Calculated properties

Within r2SCAN, a HfWSi(101) slab (#62) (HfSi-terminated, with Hf beneath) is found to have a surface energy per unit area of 2.56 J/m2. Pd2AuGe4 (#166) was studied in r2SCAN, where its distance between the nearest palladium and germanium atoms equals 2.53 Å and its distance between the nearest gold and germanium atoms equals 2.73 Å. V6GaGe (#200) was studied in r2SCAN, where its ω_p equals 2.34 eV, its root-mean-square Fermi velocity equals 1.58 ×10⁵ m/s and its ρλ equals 15.3 ×10⁻¹⁶ Ω m². Within r²SCAN + spin-orbit coupling, V2WMn (#123) is found to have a local orbital moment on V for spin quantisation along the c axis of -0.044 Bohr magnetons and a μ_orb of V (spins ∥ a) of -0.050 Bohr magnetons. NbS2 (P63mc) was studied in r²SCAN+rVV10, where its saturation magnetization equals 0.16 T and its spin polarisation at the Fermi level equals -73 %. a BaSr2MgSi2O8(0001) slab (#164) (terminated by half a plane of BaO2, with Si beneath, from the bulk band edges) was studied in HSE06, where its E_vac − E_CBM equals -0.01 eV. Within r2SCAN, Ca2Ag3Al (Fmmm) is found to have a worst-axis ρ_0λ of 15.8 ×10⁻¹⁶ Ω m². Sn5Ge3Pb4 (#156) was studied in MACE-MPA-0 (machine-learned potential), where its lowest optical-branch frequency at the BZ center (negative for an imaginary mode) equals 12.45 cm^-1. Within r2SCAN, CaYRh2 (#123) is found to have a N(E_F) of 0.36 per eV per atom. Within HSE06, B3 LiCl is found to have a calculated widest gap in the density of states around E_F of 7.420 eV and a calculated HOMO-LUMO energy gap ΔE_HL of 7.420 eV. Experimentally, LiCl (rock salt, Fm-3m) has a band gap of 9.4 eV (mostly low-temperature values). Within r2SCAN, K3Pu(PO4)2 (#11) is found to have an energy above the convex hull of 0.0 meV atom⁻¹, an E_coh of 5.27 eV atom⁻¹, a density of 4.56 g/cc and a ΔH_f (incl. SOC) of -2.737 eV atom⁻¹. Fm-3m Al(111) on P6/mmm NbAu2(10-10), fit 4 was studied in r²SCAN+rVV10, where its interfacial work of separation equals 3.96 J/m2, its minimum interfacial distance equals 2.55 Å and its contact potential difference equals -0.00613 eV. Within r2SCAN, Ba2CdGa7 (#115) is found to have a 5p-projected electron count per Ba site in the occupied bands of 5.9, an occupied Ba 5p band center relative to the Fermi level of -13.62 eV, a 4d-projected electron count per Cd site in the occupied bands of 9.9, an occupied Cd 4d band center relative to the Fermi level of -9.18 eV, a 4s-projected electron count per Ga site in the occupied bands of 1.2 and an occupied Ga 4s band center relative to the Fermi level of -6.29 eV. Within r2SCAN, ScTi5Fe6 (#71) is found to have an avg. Im ε_inter for λ from 800 to 2500 nm of 13. YOF (Pbca) (at 600 K) was studied in r2SCAN, where its cubic-to-harmonic force ratio in percent at classical thermal displacements equals 20, its percentage contribution of four-phonon processes to the scattering of heat-carrying phonons equals 13 and its percentage contribution of tunneling to thermal conductivity equals 38. Sr2Ca5Sn3N2 (#65) was studied in r2SCAN, where its optical absorption per unit volume of a small spherical particle in water between 400 and 700 nm equals 13 μm²/μm³ and its optical absorption per unit volume of a small spherical particle in water between 700 and 1350 nm equals 4.6 μm²/μm³.